Simulation summary

orthorhombic YIn<sub>5</sub> [#65]; DFT-r2SCAN (remark: elastically unstable); ρ<sub>calc</sub>: 7.30 g/cm^3
monoclinic As<sub>5</sub>Te<sub>7</sub>I [#8]; r2SCAN+rVV10; elastic stiffness constant C<sub>44</sub>: 25.7 GPa; elastic stiffness constant C<sub>55</sub>: 13.7 GPa; elastic stiffness constant C<sub>66</sub>: 11.5 GPa; elastic stiffness constant C<sub>15</sub>: 4.2 GPa; elastic stiffness constant C<sub>25</sub>: -7.1 GPa; elastic stiffness constant C<sub>35</sub>: 1.0 GPa